Calculated properties

Crystal & Space group & Functional & Result \\
\hline
tetragonal LiHf$_{2}$Ti & P4/mmm & PBEsol & unit cell volume 77.04 Å³; number of formula units Z 1 \\
AuAlSe2 & P3m1 & PET-MAD-S 1.6 (machine-learned potential) & cell volume V (4 atoms) 101.8 Å³ \\